Calculated properties

r2SCAN+DMFT at 600 K with a fixed double counting, paramagnetic, with an assumed rate for phonons run on tetragonal Ta9Fe21Al10 [P4/m, no. 83], double counting: fixed, bands: r2scan, kelvin: 600 finished: resistivity at 600 K by DMFT = 1900 μΩ cm, paramagnet's Seebeck coefficient at 600 K by DMFT = -89 μV/K
DFT (r2SCAN) run on orthorhombic Ca2LaTaN4 [Pmn21, no. 31] finished: electron density of states mass = 1.3 m_e, effective density of conduction states at 300 K = 3.5e+19 per cm³, distance to the next conduction band = 0.29 eV, hole mass = 2.3 m_e, hole density of states mass = 3.7 m_e, effective density of valence states at 300 K = 1.8e+20 per cm³
DFT (LDA) run on orthorhombic CsLiAuBi [Ama2, no. 40] finished: energy of formation = -0.37 eV/atom
DFT (r2SCAN) run on Rb2NpO4 [I4/mmm] finished: nearest neighbours (Np–O) = 1.91 Å, nearest neighbours (Rb–O) = 2.92 Å
DFT (r2SCAN) run on monoclinic BaGaAlO4 [C2, no. 5] finished: elastic constant (C44) = 50.0 GPa, elastic constant (C55) = 47.9 GPa, elastic constant (C66) = 31.9 GPa, elastic constant (C15) = 15.4 GPa, elastic constant (C25) = -2.9 GPa, elastic constant (C35) = 6.1 GPa
DFT (r2SCAN) run on monoclinic MgTa2N4 [Cm, no. 8] finished: density = 8.95 g/cm³, energy above competing phases = 99 meV/atom, cohesive energy = 6.45 eV/atom
r2SCAN with HSE06 band edges run on diamond cubic Si, Ta interstitial (Ta_i) finished: zero phonon line (hole capture at charge 0) = 0.63 eV, relaxation energy (hole capture at charge 0) = 0.12 eV, mean phonon energy (hole capture at charge 0) = 32 meV, lower bound on the Huang Rhys factor (hole capture at charge 0) = 3.8, classical barrier to nonradiative capture (hole capture at charge 0) = 0.54 eV, emission peak if radiative (hole capture at charge 0) = 0.51 eV
DFT (r2SCAN) run on monoclinic ScTi2Zn2 [C2/m, no. 12] finished: energy of formation = -0.21 eV/atom
DFT (r2SCAN) run on tetragonal Hf3CuZn2 [P4/mmm, no. 123] finished: theoretical band gap with spin-orbit coupling = 0.00 eV
r2SCAN+U run on Fr2TlVF6 [R-3m] finished: nearest neighbours (V–F) = 1.95 Å, nearest neighbours (Tl–F) = 2.70 Å, nearest neighbours (Fr–F) = 3.30 Å
r2SCAN+U+rVV10 run on Cs2TlMnCl6 [Fm-3m] finished: net moment = 0.00 μB/atom
DFT (r2SCAN) run on La3Ni3Ga [Cmcm] finished: reflectance (450 nm) = 57 %, reflectance (550 nm) = 57 %, reflectance (633 nm) = 59 %, reflectance (650 nm) = 59 %